1. α-BaZn2As2, O incorporated on the As sublattice (O_As), Wyckoff position 4c at (0.35, 0.25, 0.04), growth conditions giving the defect its lowest formation energy: r2SCAN with HSE06 band edges formation energy E_f of the defect with charge +1 for a Fermi level at the top of the valence band 1.14 eV, formation energy E_f of the defect with charge -1 for a Fermi level at the top of the valence band 2.21 eV
2. monoclinic Rb2CeU2S6 (rubidium cerium uranium sulfide) [C2/m]: r2SCAN+rVV10 modulus of the Ce atomic spin moment with SO coupling 1.01 μ_B, modulus of the U atomic spin moment with SO coupling 2.12 μ_B, total spin magnetic moment with spin-orbit coupling 5.75 μB per formula unit
3. monoclinic SrMo2O4(AsO4)2 [P21/c]: r²SCAN strontium electric field gradient (Vzz) -5.63 ×10²¹ V/m², asymmetry parameter η of the Sr EFG tensor 0.90, size of the Sr NMR quadrupolar coupling CQ 41.5 MHz, highest zero-field quadrupole resonance frequency of the Sr nuclei 6.45 MHz, molybdenum electric field gradient (Vzz) -8.25 ×10²¹ V/m², asymmetry parameter η of the Mo EFG tensor 0.83
4. trigonal LiGeP [P3m1]: WC hole effective mass (harmonic mean over directions) 0.501 m0
5. cubic K2VMnH6 (potassium vanadium manganese hydride) [Fm-3m]: r2SCAN+rVV10 largest site-resolved magnetic moment 3.80 μ_B, magnetisation μ0M 0.78 T, ferromagnetic stabilization energy relative to the lowest competing magnetic order 24 meV per magnetic atom
6. rhombohedral Zn2FeCr3O8 (zinc iron chromium oxide) [R-3m], T = 600 K: r2SCAN+U cutoff frequency for 50% of the phonon heat transport in 100 nm grains 102 cm^-1, cutoff frequency for 90% of the phonon heat transport in 100 nm grains 257 cm^-1
7. CaLaMg2In2 [P-3m1]: r²SCAN ħω_p (intraband, unscreened) 3.48 eV, minimum unscreened plasma energy over polarizations 3.19 eV, lowest volume plasmon energy Ep 11.49 eV, plasmonic figure of merit −ε′/ε″ at 633 nm 0.01, total solar absorptance of an opaque surface 43 %, luminous transmittance T_lum for a 10 nm thin film 28 %
8. tetragonal ordered LaMg0.75Zn0.25 [P4/mmm]: r²SCAN luminous transmittance T_lum for a 10 nm thin film 26 %, hyperbolic bandwidth 0.00 eV, absorptive part ε2 of the interband dielectric function averaged from 800 to 2500 nm 34
9. cubic NiZrF6 (nickel zirconium fluoride) [Fm-3m]: r2SCAN+U nickel electric field gradient (Vzz) 0.00 ×10²¹ V/m², zirconium electric field gradient (Vzz) -0.01 ×10²¹ V/m², asymmetry parameter η of the Zr EFG tensor 0.00, size of the Zr NMR quadrupolar coupling CQ 0.044 MHz, highest zero-field quadrupole resonance frequency of the Zr nuclei 0.013 MHz, fluorine electric field gradient (Vzz) 8.07 ×10²¹ V/m²
10. PtTe contact to Si(110): r²SCAN interfacial energy γ 0.06 J m⁻²
11. tetragonal MoFe3 intermetallic [P4/mmm]: r²SCAN ħω_p (intraband, unscreened) 5.05 eV, minimum unscreened plasma energy over polarizations 4.84 eV, lowest volume plasmon energy Ep 9.87 eV, plasmonic figure of merit −ε′/ε″ at 633 nm 0.06, total solar absorptance of an opaque surface 37 %, luminous transmittance T_lum for a 10 nm thin film 18 %
12. skippenite (Bi2TeSe2), Te self-interstitial (Te_i): r2SCAN+rVV10 with HSE06 band edges (remark: further charges may be stable) zero-phonon energy for hole capture at a centre of charge +3 0.75 eV, lattice reorganization energy λ (h⁺ capture, initial q = +3) 0.46 eV, avg. phonon energy (h⁺ capture at q = +3) 10 meV, Huang–Rhys factor S (lower bound, hole capture, q = +3) 47.4, classical energy barrier for hole capture by multiphonon emission at charge +3 0.05 eV